{"compound": "monoclinic HfTiSnSe3S3", "space_group": "No. 8", "method": "GAM", "remark": "doubtful: it includes the strain energy of another functional's geometry", "energy of mixing ΔE_mix (reference states: HfTiSnS6 and HfTiSnSe6, both in space group Cm) [meV/atom]": 14.57}